Simulation summary

We ran r²SCAN+rVV10 on C₄H₆CuO₆ (P2₁/c) and found that its electrons per atom (filled shells, Cu 3d) is 9.2, its band centre from the valence band top (filled shells, Cu 3d) is -1.80 eV, its electrons per atom (filled shells, H 1s) is 0.5, its band centre from the valence band top (filled shells, H 1s) is -5.73 eV, its electrons per atom (filled shells, C 2p) is 2.2 and its band centre from the valence band top (filled shells, C 2p) is -5.89 eV.

When Nb₂CrSi₆ (C222) is calculated with r²SCAN, the nearest neighbours (Si–Si) is 2.50 Å, the nearest neighbours (Cr–Si) is 2.52 Å and the nearest neighbours (Nb–Si) is 2.57 Å.

When MgLaAgIn (F4̄3m) is calculated with r²SCAN, the elastic constant C44 is 23.04 GPa, the Poisson's ratio (Hill average) is 0.345, the longitudinal speed of sound in a polycrystal is 3.593 km/s, the transverse speed of sound in a polycrystal is 1.746 km/s and the elastic Debye temperature is 200.0 K.

We ran r²SCAN+U on FeP₃O₁₁ (C2/c) and found that its nearest neighbours (O–O) is 1.45 Å, its nearest neighbours (P–O) is 1.48 Å and its nearest neighbours (Fe–O) is 1.99 Å.

We ran r²SCAN+rVV10 with HSE06 band edges on a lithium-on-mercury substitution in cinnabar (mercury sulfide) (P3₂21) (remark: further charges may be stable) and found that its transition level above valence band (+1/0) is 0.40 eV, its transition level below conduction band (+1/0) is 1.81 eV, its transition level above valence band (0/-1) is 0.41 eV and its transition level below conduction band (0/-1) is 1.80 eV.

We ran GGA-PBEsol on GaAlN2 (Pmn21) and found that its lowest optical phonon at the zone centre (negative if imaginary) is 156.2 cm⁻¹, its mean lattice thermal conductivity at 300 K is 128.4 W/(m K) and its mean lattice thermal conductivity at 300 K with a single isotope of each element is 136.2 W/(m K).

We ran HSE on Ti₃Mo₂Zn (1 0 1) (P4/mmm) (9.0-Å-thick slab) and found that its work function is 3.26 eV.

When the (001) surface of Mn5GeB2 (I4/mcm) (ending in half a plane of Ge over 2 Mn) is calculated with r²SCAN, the moment within spheres of topmost atoms (Mn) is 3.14 μB.

We ran r²SCAN + SOC on Na₃TlAs₂ (Ibam) and found that its valence spin splitting is 0.00 meV, its valence spin splitting coefficient α is 0.00 eV Å, its conduction spin splitting is 0.00 meV and its conduction spin splitting coefficient α is 0.00 eV Å.

We ran r²SCAN on Sr6PdAu3 (P21/m) and found that its states at Fermi level with spin-orbit coupling is 0.67 per eV per atom.

We ran r²SCAN on FeTaF₆ (Fm3̄m) (+2% [001] uniaxial strain) and found that its density of states within about 0.2 eV of the Fermi level is 0.639 states/eV per atom, its spin polarisation near the Fermi level is -100 %, its largest spin moment on one atom is 3.411 μB, its energy relative to the unstrained cell is -2.796 meV/atom and its uniaxial stress, positive in tension is 1.731 GPa.

When LuNiC₂ (P4/nmm) is calculated with AM05 (remark: doubtful: it includes the strain energy of another functional's geometry), the formation energy is -0.31 eV per atom.